Computed values

Crystal; Symmetry; Functional; Volume of the conventional unit cell (8 atoms) [Å³]; Volume per atom [Å³]
AgCu6In; P-6m2; DFT (r2SCAN); 107.0; 13.38